Computed values

Within r2SCAN+SOC, the (110) surface plane of tetragonal Zr₂Hf₃C₂N₃ (I4mm) (9.1 Å thin film) is found to have a density of states within about 0.2 eV of the Fermi energy of 0.191 states/eV per atom.